First-principles data

TiMn2GaC2 (space group P63/mmc), j: 0.55, double counting: fixed, bands: r2scan, kelvin: 600 by r2SCAN+DMFT at 600 K with J = 0.55 eV and a fixed double counting, paramagnetic -> paramagnet's gap by DMFT 0.0 eV
monoclinic Al₂Sr₃N₄ (space group No. 15) by hybrid DFT (HSE06) -> computed least direct gap 3.21 eV, computed band gap with spin-orbit coupling 3.18 eV
HfNb2MoS8 (space group Imm2) by DFT (LDA) (remark: doubtful: it includes the strain energy of another functional's geometry) -> formation energy -1.28 eV per atom
tetragonal KH₄WNS₄ (space group No. 82) by DFT (LDA) -> lowest optical phonon at the zone centre (negative if imaginary) 40.42 cm⁻¹
beta-GaCo, +2.25% [001]/[110] shear strain by SevenNet-l3i5 (machine-learned potential) -> lowest optical phonon at the zone centre (negative if imaginary) 224.1 cm⁻¹
double perovskite Ca₂NaIO₆, conduction electrons by r2SCAN + spin-orbit coupling -> highest power factor over relaxation time (300 K) 3.3 ×10¹⁰ W/(m K² s), highest power factor over relaxation time (600 K) 8.6 ×10¹⁰ W/(m K² s), highest power factor over relaxation time (900 K) 14 ×10¹⁰ W/(m K² s)
orthorhombic MgSiN₂ (space group No. 33), aluminum on the silicon site by r2SCAN with HSE06 band edges (remark: further charges may be stable) -> zero phonon line (electron capture at charge 0) 4.52 eV, relaxation energy (electron capture at charge 0) 0.71 eV, mean phonon energy (electron capture at charge 0) 81 meV, lower bound on the Huang Rhys factor (electron capture at charge 0) 8.7, classical barrier to nonradiative capture (electron capture at charge 0) 5.15 eV, emission peak if radiative (electron capture at charge 0) 3.82 eV
monoclinic InO₄N (space group No. 14) by rev-vdW-DF2 -> density 4.10 g/cm³, energy above competing phases 22 meV/atom